With DFT-PBEsol, we obtain for BaPt3Zn3Si2 (Cmcm) a cell volume V (36 atoms) of 653.4 Å³.
Calculations on trigonal GaAlN$_{2}$ (P3m1) with DFT-PBEsol yield a cell volume V of 87.37 Å³ and a number of atoms in the cell of 8.